W2Fe3P (P63/mmc) by PBEsol+DMFT => Sommerfeld coefficient γ 50.322 mJ/(mol K²)
Ir4Zn2InSn (P4/mmm) by DFT-r2SCAN => distance to the convex hull 46 meV/atom, atomization energy per atom 4.84 eV per atom, density of states at the Fermi energy 0.16 per eV per atom, unrenormalized Sommerfeld coefficient γ_0 3.12 mJ/(mol K²), density 15.48 g/cm^3, formation energy with SOC -0.171 eV per atom